| Compound | Symmetry | Case | Method | Remark | Result | experiment |
|---|---|---|---|---|---|---|
| Au₃Mg | P6₃/mmc | - | DFT (r2SCAN) | - | unscreened plasma frequency 7.32 eV; vF,rms 11.5 ×10⁵ m/s; ρλ 11.0 ×10⁻¹⁶ Ω m²; ωp,min 6.90 eV; highest plasma frequency ωp in any direction 8.10 eV; resistivity–mean free path product along the best axis 9.47 ×10⁻¹⁶ Ω m² | - |
| IrHo₂Ge | Amm2 | - | DFT (r2SCAN) | - | V/N 21.7 Å³ per atom | - |
| ZnB2GeO6 | R-3 | - | r²SCAN+rVV10 | - | electron band mass 0.61 m_e | - |
| AgCuPtPd | R3m | - | DFT (r2SCAN) | - | 4d-projected local density of states at the Fermi level per eV per palladium atom 0.63; 5d-projected local density of states at the Fermi level per eV per platinum atom 0.49; 3d-projected local density of states at the Fermi level per eV per copper atom 0.13; 4d-projected local density of states at the Fermi level per eV per silver atom 0.033 | - |
| Ir₂NiZr | P4/mmm | - | DFT (r2SCAN) | - | interband part of Im ε(ω) at a photon energy of 0.5 eV 44; interband part of Im ε(ω) at a photon energy of 0.75 eV 52; interband part of Im ε(ω) at a photon energy of 1 eV 37; interband part of Im ε(ω) at a photon energy of 1.25 eV 29; interband part of Im ε(ω) at a photon energy of 1.5 eV 28; interband part of Im ε(ω) at a photon energy of 2 eV 23 | - |
| Bi6ZnO7(PO4)2 | C2 | interstitial Zn, in the growth that favours it most | r²SCAN with HSE06 band edges | - | formation energy E_f of the defect with charge +2 for a Fermi level at the top of the valence band -3.28 eV; formation energy E_f of the defect with charge 0 for a Fermi level at the top of the valence band 2.60 eV | - |
| VPaO₄F | C2/m | - | DFT (r2SCAN) | - | hole effective mass along the b axis 3.5 m_e; mh at 5° to [100] 26 m_e | - |
| InI | Cmcm | electrons | r²SCAN + spin-orbit coupling | - | S (600 K, doping 1e+18 cm⁻³) -476 μV K⁻¹; S (600 K, doping 1e+19 cm⁻³) -282 μV K⁻¹; S (600 K, doping 1e+20 cm⁻³) -123 μV K⁻¹; S (600 K, doping 1e+21 cm⁻³) -78 μV K⁻¹ | - |
| FeMoSi | Pnma | - | DFT (r2SCAN) | - | shortest Fe–Si distance 2.32 angstrom; shortest Mo–Si distance 2.51 angstrom | - |
| PuPa₃Cs₂O₁₂ | R3̄m | - | DFT (r2SCAN) | - | Pugh's ratio B/G 1.82; longitudinal wave velocity 4.36 km s⁻¹; transverse sound velocity 2.46 km s⁻¹; mean sound velocity vm 2.73 km s⁻¹; Debye temperature θD 300 K; κL,min 0.70 W/m-K | - |
| Li₂B₂₄C | P4̄n2 | - | DFT (r2SCAN) | - | ρ × λ (worst axis) 49.4 ×10⁻¹⁶ Ω m² | - |
| cubic diamond (C) | - | - | DFT-PBEsol | - | incompressibility 451 GPa | bulk modulus 442 GPa (diamond) |
| Al₅Co₆Si (021) surface | Cmmm | outermost layer Al, subsurface Co and Al and, on the other side, outermost layer Co, subsurface Al and Co | DFT (r2SCAN) | - | average surface energy 2.56 J/m^2; tensile surface stress averaged over both faces and all in-plane directions 2.2 N/m | - |
| Au5Sb | P4/mmm | - | hybrid DFT (HSE06) | - | calculated fundamental gap including spin–orbit effects 0.00 eV | - |
| SnIn₂ZnSr | I4mm | - | DFT (r2SCAN) | - | incompressibility 46 GPa | - |
| half-Heusler BiNiGd | - | - | DFT (r2SCAN) | - | Gd RMS displacement per axis at 0 K 0.033 angstrom; Ni RMS displacement per axis at 0 K 0.046 angstrom; Bi RMS displacement per axis at 0 K 0.031 angstrom | - |
| Sr2Au4GaSi3 | P-4m2 | - | DFT (r2SCAN) | - | incompressibility 91 GPa | - |
| BaAg2SnSe3S | P1 | - | r²SCAN+rVV10 | - | effective mass of electrons at an angle of 2° to [011] 0.20 m_e; effective mass of electrons at an angle of 2° to [101] 0.30 m_e; effective mass of electrons at an angle of 2° to [110] 0.46 m_e | - |
| ZnB₂S₄O₁₆ | P2₁/c | - | DFT (r2SCAN) | - | elastic stiffness constant C46 11.6 GPa | - |
| Ir₃Zr₂Si₄ | Cmce | - | DFT (r2SCAN) | - | optical absorption per unit volume of a small spherical particle in water between 400 and 700 nm 13 μm²/μm³; optical absorption per unit volume of a small spherical particle in water between 700 and 1350 nm 4.4 μm²/μm³ | - |
| alpha-PrB₃O₆ | - | temperature: 600 K | DFT (r2SCAN) | - | intragranular κ_lat along the a axis (grain size 100 nm) 4.2 W/m-K; b-axis κph within one 100 nm crystallite 1.9 W/m-K; lattice thermal conductivity along the c axis within a single 100 nm grain 1.8 W/m-K | - |
| Mg14CoAlO16 | Pmmm | - | r²SCAN+U | - | separation of the two highest valence bands in the VBM spin channel 0.16 eV | - |
| Sn₂AgNi₂Pd | Cmmm | - | PBEsol+SOC | - | near-Fermi-level density of states (DOS, window half-width ≈ 0.2 eV) 0.522 states/eV per atom | - |
| Hf₂MgK₂Se₆ | C2/m | - | r²SCAN+rVV10 | - | mean Bader basin volume V_Bader of K 21.7 Å3; mean Bader basin volume V_Bader of Mg 6.1 Å3; mean Bader basin volume V_Bader of Hf 13.2 Å3; mean Bader basin volume V_Bader of Se 36.4 Å3 | - |
| Cu2ZnSiSe4 | Pc | - | hybrid DFT (HSE06) | - | V/N 21.6 Å³ per atom | - |
| MoAg₂KBr₈ | P1̄ | - | r²SCAN+U+rVV10 | - | saturation magnetic polarisation Js 0.087 T; electron spin polarisation at εF 39 % | - |
| AlLa₂Ge₂ | C2/m | - | DFT (r2SCAN) | - | elastic stiffness constant C44 66.2 GPa; elastic stiffness constant C55 29.7 GPa; elastic stiffness constant C66 37.1 GPa; elastic stiffness constant C15 -12.4 GPa; elastic stiffness constant C25 3.2 GPa; elastic stiffness constant C35 -6.3 GPa | - |
| CuTi₆P₂ | P6̄2m | - | DFT (r2SCAN) | metallic, and in good metals electrons carry most of the heat | Pugh's ratio B/G 1.65; longitudinal wave velocity 7.42 km s⁻¹; transverse sound velocity 4.30 km s⁻¹; mean sound velocity vm 4.77 km s⁻¹; Debye temperature θD 576 K; κL,min 1.5 W/m-K | - |
| Sr2Rh3CuGa4 | P-4m2 | - | DFT (r2SCAN) | - | colour parameter L* 80; CIELAB a* 4; CIELAB b* (+ yellow, − blue) 2; chroma C* 4 | - |
| TaV3Ru6 | P21/m | - | DFT (r2SCAN) | - | calculated fundamental gap including spin–orbit effects 0.00 eV | - |
| Cu(110)/rhombohedral BaTiO₃(112̄0) | - | - | r²SCAN+rVV10 | - | shortest film–substrate distance 1.94 angstrom; interface dipole Δ 0.982 eV | - |
| SnW₂TaS₈ | P3m1 | - | r²SCAN+D3(BJ) | - | a 3.306 angstrom; lattice parameter c 24.54 angstrom; density ρ 6.607 g/cm³; avg. NN distance rNN 2.463 angstrom; distance from tin to the closest atom in its first coordination shell 2.513 angstrom; distance from Sn to its farthest first-shell neighbor 2.518 angstrom | - |